Computed values

Compound  Space group  Method  Result
tetragonal MgS2Zn  I-42d  MS1  cell volume V 341.5 Å³; number of formula units Z 4
trigonal CGeSn2  P3m1  PET-MAD-S 1.6 (machine-learned potential)  cell volume V (Z = 1) 87.45 Å³; volume per atom 21.86 Å³
Mg3SbN  R-3m  r2SCAN  cell volume V (hexagonal axes, 60 atoms) 1022 Å³
orthorhombic AlAs2Ga3Sb2  Fmm2  PBEsol  cell volume V (32 atoms) 820.2 Å³
cubic Au2Co3Fe11  Pm-3m  r2SCAN  cell volume V (Z = 1) 200.5 Å³; volume per atom 12.53 Å³
matlockite-type BaClF  -  r2SCAN  cell volume V 139.9 Å³; number of atoms in the cell 6
rhombohedral F6PTl  R-3  LDA  cell volume V (hexagonal axes) 314.3 Å³; number of formula units Z 3
trigonal CGaTaZr  P3m1  r2SCAN  cell volume V (Z = 4) 246.3 Å³; volume per atom 15.39 Å³